Crystal & Symmetry & Theory & Remark & Result \\
\hline
Be$_{5}$ZnO$_{6}$ & P31m & r²SCAN & - & net magnetic moment per formula unit 0.00 μB \\
Th2N2Te & P-3m1 & HSE & - & magnetic moment 0.00 μB/formula unit \\
Sc2WB6 & P63/mmc & GGA-PBE & - & total spin moment 0.00 μB per formula unit \\
YScO3 & Pnma & PBE0 & - & total magnetic moment 0.00 μB per formula unit \\
InHg$_{2}$Ti$_{4}$C$_{3}$ & P3m1 & r²SCAN & - & total magnetic moment 0.00 μB/formula unit \\
tetragonal Mg2NaNb3RuW & P4/nmm & r²SCAN & - & net magnetic moment 0.00 μB per formula unit \\
Cu2Ru3O8 & C2/m & r²SCAN & other calculations of this phase find no net moment & magnetic moment 1.96 μB/formula unit \\
NbNi6Sb & P-6m2 & r²SCAN & - & total spin moment per formula unit 0.00 μB \\